## HfO4Sn in P2/m, temperature: 300, mass of: Hf, mass: 118.7
Boltzmann equation in PET-MAD, on a structure that the potential relaxed and DFT didn't, with Hf's mass set to 118.7 results
proportion of lattice thermal conductivity due to intermode tunnelling at 300 K (Boltzmann transport, ML interatomic potential, modified mass for one element): 2.72 %
four-phonon scattering fraction for heat-carrying phonons at 300 K (BTE, MLIP, one element's mass changed): 4.3 %
mean free path above which phonons carry half of the heat at 300 K (Boltzmann transport equation, machine-learned potential, altered mass for one element): 56.1 nm
a-axis lattice thermal conductivity at 300 K (BTE, machine-learned potential, atomic mass of one element modified): 20.48 W/m-K
lattice thermal conductivity along the b axis at 300 K from the Boltzmann transport equation using a machine-learning potential with the atomic mass of one element changed: 29.71 W/m-K
c-axis lattice thermal conductivity κ_l at T = 300 K from Boltzmann transport with a machine-learning force field (MLFF) and a modified mass for one atomic species: 22.80 W/m-K